DFT results

crystal & symmetry & case & theory & remark & result & lab value \\
\hline
cubic In2O3 & - & (Mg_In + Mg_In) complex & hybrid DFT (HSE06) & the host may rearrange around Mg_In–Mg_In(+1); shallow levels aren't counted & highest stable charge state q_max 1 e & - \\
Ta2RhAu & I4/mmm & - & DFT (r2SCAN) & - & plasma frequency 5.94 eV; Fermi velocity vF (rms) 6.16 ×10⁵ m/s; ρλ 9.14 ×10⁻¹⁶ Ω m²; ħω_p,min 5.92 eV; plasma frequency along the direction where it is highest 5.98 eV; product of resistivity and electron mean free path along the most favourable axis 9.11 ×10⁻¹⁶ Ω m² & - \\
ordered ZnGeAs0.5P1.5 & C2 & Va_As, in the growth that favours it most & r2SCAN with HSE06 band edges & further charges may be stable & defect formation energy E^f for a mid-gap Fermi level 1.50 eV & - \\
Ca2Al2Hf2O9 & Pbcn & - & DFT (r2SCAN) & - & bandgap (r2SCAN, SOC not included) 5.74 eV & - \\
Nb2NiCu & P4/mmm & - & DFT (r2SCAN) & - & partial DOS of Nb 4d states at EF per eV and Nb atom 0.91; partial DOS of Ni 3d states at EF per eV and Ni atom 0.69; partial DOS of Cu 3d states at EF per eV and Cu atom 0.17 & - \\
moganite-type AlPO4 & P2/c & - & DFT (r2SCAN) & - & specific isochoric heat capacity cv at T = 298 K 0.736 kJ/(kg K) & - \\
Na2UF6 & P321 & neutral Na vacancy, 27-atom cell, from the pure elements & r2SCAN-L & doubtful: it includes the strain energy of another functional's geometry & E_form 3.53 eV & - \\
K3Ag2F7 & Ccce & neutral Va_Ag, 24-atom cell, from the pure elements & DFT-PBEsol & - & E_form 1.82 eV & - \\
RbB2PO6 & I-42d & - & DFT (r2SCAN) & - & bulk modulus K 83 GPa & - \\
AgBiS2 & R-3m & - & r2SCAN shifted to the HSE06 gap with spin–orbit coupling & - & calculated absorption onset relative to the band gap 0.68 eV; direct optical absorption onset E_onset at 10 μm⁻¹ 1.64 eV; direct-transition absorption coefficient α(589 nm) 34 per μm; ideal PCE at 0.5 μm absorber thickness (direct transitions only) 12.6 % & - \\
Tl2Ti4O9(100) surface & C2/m & - & DFT (r2SCAN) & - & surface IP 5.78 eV & - \\
Ca2ZnP2 & Cmc21 & at 300 K & DFT (r2SCAN) & - & median velocity of phonons carrying heat along the best-conducting direction 2.5 km/s; median lifetime of heat-carrying phonons along the direction of highest thermal conductivity 7.3 ps & - \\
Bi3Te4 & Cmmm & - & r2SCAN+rVV10 & - & σ_abs/V for a small spherical nanoparticle in water at λ = 400–700 nm 12 μm²/μm³; σ_abs/V for a small spherical nanoparticle in water at λ = 700–1350 nm 4.7 μm²/μm³ & - \\
KBe2AsH2 & Cmcm & - & DFT (r2SCAN) & - & 3p-projected electron count per K site in the occupied bands 6.0; barycentre of the filled part of the K 3p band referenced to the valence band edge Ev -14.09 eV; 4s-projected electron count per As site in the occupied bands 1.4; barycentre of the filled part of the As 4s band referenced to the valence band edge Ev -9.36 eV; 4p-projected electron count per As site in the occupied bands 3.9; barycentre of the filled part of the As 4p band referenced to the valence band edge Ev -1.51 eV & - \\
Ag5Cl2F3 & C2/m & - & DFT (r2SCAN) & - & conduction-band density-of-states effective mass 0.35 m_0; NC (300 K) 5.1e+18 cm^-3; splitting between the lowest and second-lowest conduction bands 3.34 eV; hole effective mass mp* 2.0 m_0; hole DOS effective mass 2.8 m_0; valence band effective density of states Nv at room temperature 1.2e+20 cm^-3 & - \\
Hf3TiPt2N & Immm & - & DFT (r2SCAN) & - & imaginary dielectric function ε2 (interband only) at 3 eV 11; imaginary dielectric function ε2 (interband only) at 5 eV 13 & - \\
InGa2Te2Se & Cm & sheet, 1 layer & r2SCAN+D3(BJ) & - & energy of cleavage 0.25 J m-2 & - \\
Y4C2As & Cmcm & - & DFT (r2SCAN) & - & number of electrons outside the atoms per formula unit 0.11 & - \\
CoP3 skutterudite & - & - & HSE06+D3 & - & bulk modulus K 176 GPa & bulk modulus 152 GPa (skutterudite) \\
K8At5Br3 & R-3m & Va_K, site 18h at 0.16 0.84 0.59 & r2SCAN+rVV10 with HSE06 band edges & - & ZPL (e⁻ capture at q = 0) 2.39 eV; lattice reorganization energy λ (e⁻ capture, initial q = 0) 1.13 eV; average phonon energy for electron capture in charge state 0 11 meV; Huang–Rhys factor S (lower bound, electron capture, q = 0) 100.8; classical energy barrier to non-radiative electron capture by the defect in charge state 0 0.35 eV; vertical emission energy for radiative electron capture by the 0 state 1.26 eV & - \\
Cs6Cu2Si2Te7Se & Pm & - & DFT (r2SCAN) & - & r2SCAN high-frequency relative permittivity 4.50 & - \\
Pu2Si2O7 & C2/m & - & r2SCAN+U & - & magnitude of ms(Pu) with SOC 4.28 μB & - \\
Ti2N2O & Cmc2_1 & - & MS0 & - & formation energy per atom -1.95 eV/atom & - \\
cristobalite-like BPO4 & - & C_O & r2SCAN with HSE06 band edges & - & unpaired-spin count for q = +2 0.00; unpaired-spin count for q = +1 1; unpaired-spin count for q = 0 2; unpaired-spin count for q = -1 1; unpaired-spin count for q = -2 0.00 & - \\
Zn4OS3 & P-43m & - & DFT (r2SCAN) & - & electric field gradient Vzz at Zn -1.02 ×10²¹ V/m²; asymmetry parameter η of the Zn EFG tensor 0.00; Zn NQCC (absolute value) 3.02 MHz; highest Zn NQR frequency 0.907 MHz; electric field gradient Vzz at O 0.00 ×10²¹ V/m²; electric field gradient Vzz at S -5.42 ×10²¹ V/m² & - \\
MnTi2S4 & C2/m & - & DFT (r2SCAN) & - & elastic constant C44 42.4 GPa; elastic constant C55 40.4 GPa; elastic constant C66 50.1 GPa; elastic constant C15 -2.0 GPa; elastic constant C25 -1.8 GPa; elastic constant C35 -5.5 GPa & - \\
pyrochlore Tm2Ru2O7 & - & at 600 K & DFT (r2SCAN) & - & median mean free path of heat carriers 33 nm; v_median of heat-carrying phonons 3.1 km/s; median heat-carrier lifetime 9.1 ps & - \\
KHg(OCN)3 & Pnma & - & DFT (r2SCAN) & - & formation energy per atom -0.63 eV/atom & - \\
Cs3LaSb2Te6 & C2/m & - & r2SCAN+rVV10 & - & electric field gradient Vzz at La 4.37 ×10²¹ V/m²; asymmetry parameter η of the La EFG tensor 0.14; La NQCC (absolute value) 21.8 MHz; highest La NQR frequency 4.66 MHz; electric field gradient Vzz at Sb -1.87 ×10²¹ V/m²; asymmetry parameter η of the Sb EFG tensor 0.01 & - \\
AuSeO3 & P2_1/m & - & SevenNet-0 (machine-learned potential) & - & formation energy per atom -0.30 eV/atom & - \\
ZrCrV4C2 & Amm2 & 1 + 1 superlattice & DFT (r2SCAN) & - & mean separation ⟨d⟩ between chromium and its 15 closest neighbors 2.710 angstrom & - \\
CaPbF6 & Fm-3m & Sb_Pb & r2SCAN with HSE06 band edges & further charges may be stable & unpaired-spin count for q = +1 0.00; unpaired-spin count for q = 0 1 & - \\